With r²SCAN, we obtain for Li2CaCu3 [P6/mmm] a unit cell volume of 95.64 Å³ and a number of formula units Z of 1.
With HSE06, we obtain for InGa₅ScN₇ [R3m, no. 160] a unit cell volume (hexagonal axes) of 519.0 Å³ and a number of atoms in the cell of 42.
Calculations on In₃Sn [Pm3̄m, no. 221] with LDA yield a unit cell volume of 99.93 Å³, a number of atoms in the cell of 4 and a volume per atom of 24.98 Å³.
With PET-MAD-S 1.6 (machine-learned potential), we obtain for NbMoN₂ [P3̄m1, no. 164] a unit cell volume of 41.68 Å³, a number of atoms in the cell of 4 and a volume per atom of 10.42 Å³.
Calculations on RbScZnBr₆ [P312, no. 149] with TM yield a unit cell volume (Z = 1) of 303.6 Å³.
Calculations on ordered Sr₀.₅Ca₁.₅Si₀.₅Ge₀.₅ [Pm, no. 6] with MACE-MPA-0+D3(BJ) (machine-learned potential) yield a unit cell volume of 332.1 Å³ and a number of atoms in the cell of 12.
Calculations on TiNbMoAl [P4mm, no. 99] with PET-OMAD-S (machine-learned potential) yield a unit cell volume (Z = 1) of 64.23 Å³ and a volume per atom of 16.06 Å³.
With SOGGA, we obtain for Mg₂ZnAl [P6₃/mmc, no. 194] a unit cell volume of 149.7 Å³ and a number of atoms in the cell of 8.
With AM05, we obtain for CrFe₂ZnN [P4/mmm, no. 123] a unit cell volume (5 atoms) of 51.72 Å³ and a volume per atom of 10.34 Å³.
Calculations on Cs₂SnCl₄Br₂ [I4/mmm, no. 139] with HSE06 yield a unit cell volume of 635.9 Å³ and a number of atoms in the cell of 18.
Calculations on Y₂O₂Te [Pnma, no. 62] with r²SCAN yield a unit cell volume of 373.8 Å³ and a number of atoms in the cell of 20.
Calculations on Pb₅Se₅O [C2/m, no. 12] with GFN1-xTB (tight binding) yield a unit cell volume (22 atoms) of 543.2 Å³.
With r²SCAN, we obtain for Co₂GaAl [Fm3̄m, no. 225] a unit cell volume of 184.3 Å³ and a number of formula units Z of 4.
With PBEsol, we obtain for NaAuC₂ [C2/m, no. 12] a unit cell volume of 143.2 Å³ and a number of atoms in the cell of 8.
With PBEsol, we obtain for InGa₂Al₃N₆ [P3m1, no. 156] a unit cell volume of 138.6 Å³ and a number of atoms in the cell of 12.
Calculations on ZnGeSb [P3̄m1, no. 164] with PBEsol yield a unit cell volume (Z = 2) of 155.2 Å³.
With PET-OMat-S (machine-learned potential), we obtain for V₃B₄ [Immm, no. 71] a unit cell volume of 119.9 Å³ and a number of formula units Z of 2.
With r²SCAN, we obtain for TmRh4B4 [P42/nmc] a unit cell volume (Z = 2) of 206.6 Å³.
Calculations on ordered Ge₀.₅Si₀.₅O₂ [Pc, no. 7] with PET-MAD-S 1.6 (machine-learned potential) yield a unit cell volume of 180.8 Å³ and a number of atoms in the cell of 12.
Calculations on Sr₄MgRu₃O₁₂ [Im3̄m, no. 229] with r²SCAN yield a unit cell volume (40 atoms) of 487.6 Å³.
Calculations on Lu₂SnO₄ [C2/c, no. 15] with r²SCAN+rVV10 yield a unit cell volume (56 atoms) of 809.8 Å³.
With PBE, we obtain for CdGe₂SiS₅ [Cm, no. 8] a unit cell volume (Z = 2) of 374.0 Å³.
Calculations on Ti₂CoIr₂CuGa₂ [P4̄m2, no. 115] with HISS yield a unit cell volume of 109.6 Å³ and a number of atoms in the cell of 8.
With vdW-DF2, we obtain for TiIrRhCu [F4̄3m, no. 216] a unit cell volume of 241.9 Å³, a number of atoms in the cell of 16 and a volume per atom of 15.12 Å³.
With rigid-ion Morse (force field), we obtain for antiferrodistortive SrTiO₃ (remark: doubtful) a unit cell volume (20 atoms) of 241.4 Å³ and a volume per atom of 12.07 Å³.
Calculations on LaPd₂Al₃ [Cmcm, no. 63] with r²SCAN yield a unit cell volume of 455.8 Å³, a number of atoms in the cell of 24 and a volume per atom of 18.99 Å³.
Calculations on Mg₂Al₂S₅ [C2/m, no. 12] with MACE-MPA-0+D3(BJ) (machine-learned potential) yield a unit cell volume (18 atoms) of 352.9 Å³.
With GFN1-xTB (tight binding), we obtain for C [Fd3̄m, no. 227] a unit cell volume (8 atoms) of 44.53 Å³.
With HSE06, we obtain for CdRuNi₂C [P4/mmm, no. 123] a unit cell volume (5 atoms) of 59.62 Å³ and a volume per atom of 11.92 Å³.
With HSE06, we obtain for Pb4Sn4Se2TeS5 [Immm] a unit cell volume of 870.6 Å³ and a number of formula units Z of 2.
Calculations on CdAl₂Te₄ [R3̄m, no. 166] with HSE06+D3 yield a unit cell volume (hexagonal axes, 21 atoms) of 630.2 Å³.
With r²SCAN, we obtain for NiRh₅Se₈ [F4̄3m, no. 216] a unit cell volume (56 atoms) of 1074 Å³ and a volume per atom of 19.17 Å³.